Simulation summary

Calculations on Ga1 Mg2 Pd2 (space group Immm) with r2SCAN yield a cell volume V of 173.0 Å³ and a number of atoms in the cell of 10.